Simulation summary

1. film of tantalum dioxide (100) on Nb2B3(010): r2SCAN+rVV10 work of separation 2.40 J m-2, minimum interfacial distance 2.02 Å, ΔΦ (TaO2 relative to Nb2B3) 0.431 eV
2. Ca6Bi2S9 (space group C2/c): r2SCAN compression modulus 56 GPa
3. Ba5Bi2OTe (space group P4/mmm), p-type transport: r2SCAN + spin-orbit coupling (remark: The undoped crystal's own electrons and holes change the coefficient by 10 μV/K or more up to 10¹⁸ per cm³ at 600 K and up to 10¹⁹ at 900 K, and the second set's often at heavier doping and lower temperature too. Those values hang on the gap, and on giving electrons and holes the same relaxation time. r2SCAN usually makes a gap too narrow) peak thermoelectric power factor per relaxation time at room temperature 3.4 ×10¹⁰ W/(m K² s), peak thermoelectric power factor per relaxation time at 600 K 6.4 ×10¹⁰ W/(m K² s), peak thermoelectric power factor per relaxation time at 900 K 8.8 ×10¹⁰ W/(m K² s)
4. Na2LiAg2AuC6 (space group C2): HISS compression modulus 35 GPa